Simulation summary

cubic InCu4Sc (F-43m); DFT-r2SCAN; slope of ω(P) for the highest-energy phonon: 5.2 cm-1/GPa; mode gamma of the highest-energy phonon: 2.15; minimum mode Grüneisen parameter for frequencies at or above 50 cm-1: 1.1; bulk modulus (K): 128 GPa